Computed values

Q: What does r²SCAN give for TiV2Mo3B4 (Amm2)?
A: The elastic constant (C11) is 530 GPa, the elastic constant (C12) is 165 GPa, the elastic constant (C13) is 157 GPa, the elastic constant (C22) is 536 GPa, the elastic constant (C23) is 161 GPa and the elastic constant (C33) is 533 GPa.

Task: estimate the r2SCAN+rVV10 result for chalcopyrite BeGeP₂.
Answer: magnetic moment 0.00 μB per atom

Q: What does r²SCAN give for NiCaGe₂ (Cmcm, #63)?
A: The bulk modulus is 85 GPa.

Q: What does r²SCAN give for Al₃Ga₂Y₂ (C2/m, #12)?
A: The plasma frequency is 3.63 eV, the rms Fermi velocity is 5.09 ×10⁵ m/s, the resistivity times mean free path is 20.5 ×10⁻¹⁶ Ω m², the lowest plasma frequency is 2.92 eV, the highest plasma frequency is 4.21 eV and the resistivity times mean free path along best axis is 14.8 ×10⁻¹⁶ Ω m².

Task: estimate the r²SCAN result for TaYLa₂O₇ (Cmcm, #63).
Answer: field gradient Vzz (Ta) 25.3 ×10²¹ V/m², field gradient's asymmetry (Ta) 0.59, quadrupole coupling size (Ta) 1943 MHz and highest NQR line (Ta) 401 MHz

Task: estimate the GGA-PBEsol result for SnZnAl₂N₄ (Pm, #6).
Answer: lowest optical phonon at the zone centre (negative if imaginary) 109.4 cm⁻¹

Task: estimate the r2SCAN+U result for CuAg₃Li₃F₈ (C2/m, #12).
Answer: site moments (Cu) 0.80 μB

Task: estimate the r²SCAN result for amorphous HfO₂ with a largely disordered PtTl overlayer, interfacial oxygen 4.5 nm⁻² (remark: a learned potential made the glass).
Answer: work function of the parted electrode 4.639 eV

Task: estimate the r2SCAN with HSE06 band edges result for Sn(SeO3)2 (P21/c).
Answer: n type limit below conduction band 0.75 eV

Task: estimate the r²SCAN result for Sr3CaMg2 (P4/mmm).
Answer: states at the Fermi level 1.04 per eV per atom

Q: What does r²SCAN give for InHf₃P (Cmcm, #63)?
A: The calculated band gap with spin-orbit coupling is 0.00 eV.

Task: estimate the r2SCAN+rVV10 result for CsAgPb2Cl6 (P1).
Answer: energy above hull 77 meV/atom, cohesive energy 3.23 eV/atom, density 4.66 g/cm³ and formation energy with spin-orbit coupling -1.364 eV/atom

Experiment gives RuSrO3 (orthorhombic, Pnma) a density of 6.484 g/cm³.
Q: What does r²SCAN give for tetragonal RuSrO₃ (I4/mcm, #140)?
A: The lattice constant a is 5.516 Å, the lattice constant c is 7.973 Å, the density is 6.480 g/cm³ and the mean distance to the nearest neighbour is 2.099 Å.

Task: estimate the r2SCAN with spin–orbit coupling result for electrons as charge carriers in Y₇LaO₁₂ (C2/c, #15).
Answer: Seebeck coefficient at 600 K (doping 1e+18 per cm³) -537 μV/K, Seebeck coefficient at 600 K (doping 1e+19 per cm³) -342 μV/K, Seebeck coefficient at 600 K (doping 1e+20 per cm³) -166 μV/K and Seebeck coefficient at 600 K (doping 1e+21 per cm³) -65 μV/K

Q: What does HSE06 with spin–orbit coupling give for mobile holes (h⁺) in InAgTe₂ (P4̄m2, #115)?
A: The Seebeck coefficient at 900 K (doping 1e+18 per cm³) is -3 μV/K, the Seebeck coefficient at 900 K (doping 1e+19 per cm³) is 376 μV/K, the Seebeck coefficient at 900 K (doping 1e+20 per cm³) is 220 μV/K and the Seebeck coefficient at 900 K (doping 1e+21 per cm³) is 95 μV/K.

Q: What does HSE give for Ba2HfIrO6 (Fm-3m)?
A: The calculated band gap is 0.00 eV.

Q: What does vdW-DF2 give for Co₂Se₃ (P2₁/m, #11) (uniaxial strain ε = +1% along [001])?
A: The calculated band gap is 0.00 eV.

Q: What does r²SCAN give for CoYGe₃ (Cmmm, #65)?
A: The states at the Fermi level is 0.51 per eV per atom.

Task: estimate the r²SCAN result for Zn₃CoTi₄ (P4/mmm, #123).
Answer: volume 14.9 Å³ per atom

Q: What does HSE give for AgBC₄N₄ (P4̄3m, #215)?
A: The Poisson's ratio (Hill average) is 0.434, the longitudinal speed of sound in a polycrystal is 4.526 km/s, the transverse speed of sound in a polycrystal is 1.541 km/s and the elastic Debye temperature is 194.4 K.

Task: estimate the r2SCAN shifted to the HSE06 gap result for Pt₂Li₅H₉ (I4/mcm, #140).
Answer: refractive index at 589 nm (across c) 2.47 and refractive index at 589 nm (along c) 2.25

Q: What does r2SCAN+rVV10 give for Ag₃Gd₂CsTe₅ (Cmcm, #63)?
A: The mean phonon frequency (Cs) is 61 cm-1, the mean phonon frequency (Ag) is 77 cm-1, the mean phonon frequency (Gd) is 90 cm-1 and the mean phonon frequency (Te) is 103 cm-1.

Task: estimate the r2SCAN+U and HSE06 result for BaCoCr2O8 (C2/m) (remark: has imaginary modes).
Answer: electronic permittivity 3.60, refractive index 1.90, birefringence 0.138, reflectance below the gap 0.096, electronic polarisability 20.4 Å³ per formula unit and highest polar longitudinal frequency 1017 cm-1

Task: estimate the r2SCAN shifted to the HSE06 gap result for CeLa₂Li₃S₆ (C2/m, #12).
Answer: refractive index at long wavelengths 2.15, electronic permittivity 4.63, refractive index at 589 nm 2.22, birefringence at long wavelengths 0.091, birefringence at 589 nm 0.104 and onset of direct absorption at 1 per μm 2.93 eV

Task: estimate the r²SCAN result for GeO2 (Pna21) (at 600 K).
Answer: lattice thermal conductivity within one 100 nm grain (a) 2.1 W/(m K), lattice thermal conductivity within one 100 nm grain (b) 2.7 W/(m K) and lattice thermal conductivity within one 100 nm grain (c) 2.3 W/(m K)

Q: What does r²SCAN give for Ag2InBSe4 (I-4) (at 300 K)?
A: The frequency below which heat is carried in 100 nm grains (50%) is 36 cm-1 and the frequency below which heat is carried in 100 nm grains (90%) is 118 cm-1.

Task: estimate the r2SCAN+rVV10 result for AuAsTe₂ (P2, #3).
Answer: layer electron affinity 3.70 eV, layer thickness between outermost nuclei 2.31 Å, layer spacing in the crystal 4.43 Å and shortest contact between layers 3.24 Å

Q: What does r2SCAN with HSE06 band edges give for a Se-for-P substitution in SnZnP₁₄ (Pnma, #62) (on the 8d position, fractional coordinates 0.14, 0.05, 0.12)?
A: The transition level above valence band (+1/0) is 1.33 eV, the transition level below conduction band (+1/0) is 0.56 eV, the transition level above valence band (0/-1) is 1.38 eV and the transition level below conduction band (0/-1) is 0.51 eV.

Q: What does r²SCAN give for Al₃Ir₂Ca (Cmcm, #63)?
A: The absorption of a small sphere in water (400 to 700 nm) is 26 μm²/μm³ and the absorption of a small sphere in water (700 to 1350 nm) is 6.8 μm²/μm³.

Task: estimate the r2SCAN+U result for MnSi2B2O8 (P-1).
Answer: formation energy -2.78 eV per atom

Q: What does r²SCAN give for WNbCa₂N₅ (Cmc2₁, #36)?
A: The vibrational free energy (50 K) is 69 meV/atom, the vibrational free energy (100 K) is 68 meV/atom, the vibrational free energy (200 K) is 59 meV/atom, the vibrational free energy (298 K) is 42 meV/atom, the vibrational free energy (600 K) is -44 meV/atom and the vibrational free energy (1000 K) is -214 meV/atom.

Q: What does r²SCAN give for Sn₂Cu₃ (C2/m, #12)?
A: The volume is 16.9 Å³ per atom.